| crystal | symmetry | case | method | remark | result |
|---|---|---|---|---|---|
| monoclinic Mo6V3Nb2 | C2/m, #12 | - | r2SCAN | - | elastic constant C44 95.3 GPa; elastic constant C55 106 GPa; elastic constant C66 90.1 GPa; elastic constant C15 23.8 GPa; elastic constant C25 -28.2 GPa; elastic constant C35 5.4 GPa |
| trigonal CrCdKCl6 | P-31c, #163 | - | r2SCAN+U+rVV10 | - | Cr-site V_zz -0.01 ×10²¹ V/m²; η of the EFG at Cr 0.34; modulus of the chromium nuclear quadrupole coupling e²Qq/h 0.035 MHz; highest ν_NQR(Cr) 0.018 MHz; Cl-site V_zz 10.2 ×10²¹ V/m²; η of the EFG at Cl 0.99 |
| Bi2NiRhO6 | P21/c | - | r2SCAN+U | - | average volume per atom 12.1 Å^3/atom |
| orthorhombic SnAu2Ag3 | Fddd, #70 | - | r2SCAN | - | modulus of rigidity 22 GPa; Young modulus 62 GPa |
| LaGe2NbO8 | I-4 | - | r2SCAN | - | lowest Γ-point phonon frequency excluding acoustic modes (imaginary reported as negative) 67.34 cm-1; average lattice thermal conductivity at 300 K 2.529 W/mK; phonon thermal conductivity perpendicular to the c-axis at 300 K 2.913 W/mK; c-axis lattice thermal conductivity at 300 K 1.761 W/mK; average κ_L at 300 K (isotopically pure) 2.533 W/mK |
| Ta3Se | Pm-3n | - | r2SCAN | - | average volume per atom 17.2 Å^3/atom |
| Zr5FeSb3 | P63/mcm | - | r2SCAN | - | total magnetic moment per atom 0.00 μB per atom |
| monoclinic Ni3K2F8 | C2/m, #12 | temperature: 300 K | r2SCAN+U | - | κ_lat (a axis) 2.3 W/mK; lattice thermal conductivity along the b axis 3.5 W/mK; κ_lat (c axis) 3.8 W/mK |
| orthorhombic In3PtRh2Zr2Sc | Amm2, #38 | - | LDA | - | total magnetic moment per atom 0.00 μB per atom |
| tetragonal La2CaTe4 | I-42d, #122 | temperature: 300 K | r2SCAN+rVV10 | - | phonon frequency below which 50% of the heat is carried for a grain size of 100 nm 43 cm-1; phonon frequency below which 90% of the heat is carried for a grain size of 100 nm 110 cm-1 |
| TiMn2S6 | P-3m1 | - | r2SCAN+rVV10 | - | average volume per atom 18.6 Å^3/atom |
| tetragonal Rh5Sc4Ca | P4/mmm, #123 | (100) surface, top layer CaSc4, then 5 Rh | r2SCAN | - | WF 3.21 eV |
| orthorhombic AgB3O5 | Pna21, #33 | - | r2SCAN | - | ω_LO,max 1485 cm-1 |
| monoclinic AmNaRb2Cl6 | C2/m, #12 | - | r2SCAN+rVV10 | - | average volume per atom 29.9 Å^3/atom |
| orthorhombic MnCaNaO4 | Cmcm, #63 | - | r2SCAN+U | - | mean net atomic charge of Na from Bader analysis 0.89 e; mean net atomic charge of Ca from Bader analysis 1.63 e; mean net atomic charge of Mn from Bader analysis 1.97 e; mean net atomic charge of O from Bader analysis -1.12 e |
| VNbMoP3 | R3 | -1.6% biaxial strain in the (0001) plane | r2SCAN | - | lowest Γ-point phonon frequency excluding acoustic modes (imaginary reported as negative) 209.5 cm-1 |
| film of largely disordered Ca3Mo on HfO2, interfacial oxygen 7 nm⁻² | - | - | r2SCAN with HSE06 band edges | a learned potential made the glass; doubtful | Schottky barrier height for holes 4.632 eV |
| rhombohedral CuCo | R-3m, #166 | - | r2SCAN | - | modulus of the copper nuclear quadrupole coupling e²Qq/h 1.76 MHz; highest ν_NQR(Cu) 0.879 MHz |
| enstatite (MgSiO3) | - | Si-site P (PSi), on the 8c site with fractional coordinates (0.05, 0.73, 0.66) | r2SCAN with HSE06 band edges | - | (+/0) level relative to the valence band maximum 5.15 eV; (+/0) level's depth below the conduction band minimum 1.62 eV |
| wurtz-stannite SnCdAg2S4 | - | n-type conduction | HSE06 with spin–orbit coupling | - | peak relaxation-time-normalized power factor at 300 K 1.6 ×10¹⁰ W/(m K² s); peak relaxation-time-normalized power factor at 600 K 4.5 ×10¹⁰ W/(m K² s); peak relaxation-time-normalized power factor at 900 K 8.0 ×10¹⁰ W/(m K² s) |
| tetragonal SnIn2MgAs4 | I-42m, #121 | In-site Zn (ZnIn) | r2SCAN+rVV10 with HSE06 band edges | - | (0/-) level relative to the valence band maximum 0.03 eV; (0/-) level's depth below the conduction band minimum 0.89 eV |
| CrC3N3H6S6 | R-3 | - | r2SCAN+rVV10 | - | conduction-band effective mass 2.20 m_0 |
| monoclinic Al3InN3P | Pm, #6 | - | r2SCAN | - | lowest Γ-point phonon frequency excluding acoustic modes (imaginary reported as negative) 111.3 cm-1 |
| monoclinic Ru2La2CP2 | C2/m, #12 | - | r2SCAN | - | 450 nm reflectance 42 %; 550 nm reflectance 47 %; 633 nm reflectance 51 %; 650 nm reflectance 51 % |